DFT results

mBEEF gives monoclinic AlIn₂Se₂P₂ [C2/m] a cell volume V (Z = 2) of 315.0 Å³ and a volume per atom of 22.50 Å³.
r²SCAN gives rhombohedral Y₃ScZn₄ [R3̄m] a unit cell volume (hexagonal axes, 24 atoms) of 519.6 Å³.
AM05 gives tetragonal TiVO₄ [I4̄m2] a unit cell volume of 132.6 Å³ and a number of atoms in the cell of 12.
SevenNet-0 (machine-learned potential) gives K2NiF4-type dicalcium silicate a volume of the unit cell of 151.8 Å³ and a number of formula units Z of 2.
r²SCAN+D3(BJ)-ATM predicts that monoclinic MgBe₂ZnSe₂S₂ [P2] has a volume of the unit cell (8 atoms) of 150.7 Å³.
N12 predicts that cubic W₃Pb [Pm3̄n] has a volume of the conventional unit cell (Z = 2) of 137.2 Å³ and a volume per atom of 17.15 Å³.
GGA-PBE predicts that rhombohedral GaLu₃O₆ [R3] has a cell volume (hexagonal axes) of 389.0 Å³ and a number of atoms in the cell of 30.
r²SCAN+rVV10 predicts that C32H22As2N4O2 [P-1] has a cell volume of 628.1 Å³, a number of atoms in the cell of 62 and a volume per atom of 10.13 Å³.
MACE-MPA-0 (machine-learned potential) predicts that hexagonal VCoSi [P6̄2m] has a unit cell volume of 108.1 Å³ and a number of atoms in the cell of 9.
r²SCAN predicts that hexagonal PuGa₂ [P6/mmm] has a volume of the unit cell (Z = 1) of 60.90 Å³.
HSE06+D3 gives rhombohedral ScSbTe₃ [R3m] a cell volume (hexagonal axes, Z = 3) of 434.1 Å³ and a volume per atom of 28.94 Å³.
HSE06 gives monoclinic VWGe₄ [C2/m] a volume of the unit cell of 175.2 Å³, a number of formula units Z of 2 and a volume per atom of 14.60 Å³.
r²SCAN gives AuSnSb2 [Cmmm] a cell volume V (8 atoms) of 206.4 Å³ and a volume per atom of 25.80 Å³.
r²SCAN gives Tb6PdSe5 [C2/m] a volume of the conventional unit cell (Z = 2) of 581.0 Å³.
rev-vdW-DF2 predicts that rhombohedral IrTe₃ [R3̄c] has a unit cell volume (hexagonal axes) of 602.4 Å³ and a number of formula units Z of 6.
PBE+U gives monoclinic Na₂LiFeF₆ [P2₁/c] a volume of the conventional unit cell (20 atoms) of 235.0 Å³.
EAM (force field) gives orthorhombic CoFePt₂Ni₄ [Pmmm] a unit cell volume of 92.63 Å³, a number of atoms in the cell of 8 and a volume per atom of 11.58 Å³.
MACE-MPA-0+D3(BJ) (machine-learned potential) gives LiNbO3-type magnesium titanate a unit cell volume (hexagonal axes) of 310.1 Å³ and a number of atoms in the cell of 30.
HSE06 gives orthorhombic titanium monotelluride [Pnma] a unit-cell volume (8 atoms) of 169.2 Å³.
GGA-PBE predicts that NaTl-type NaIn has a volume of the unit cell of 415.4 Å³ and a number of formula units Z of 8.
r²SCAN+rVV10 gives RbPO3 [P21/c] a volume of the unit cell of 321.0 Å³ and a number of atoms in the cell of 20.
r²SCAN+rVV10 predicts that NiMnSnTe3 [Cmcm] has a cell volume of 588.7 Å³, a number of formula units Z of 4 and a volume per atom of 24.53 Å³.
r²SCAN predicts that AgCl [P63/mmc] has a unit cell volume (8 atoms) of 171.4 Å³.
mBEEF gives orthorhombic zirconium disilicide [Cmmm] a cell volume of 200.3 Å³ and a number of formula units Z of 4.